First-principles data

Q: What does r2SCAN+rVV10 give for the 121Sb Mössbauer spectrum of CaVSb3 (space group Pbcm)?
A: The mean isomer shift against InSb is -0.34 mm/s.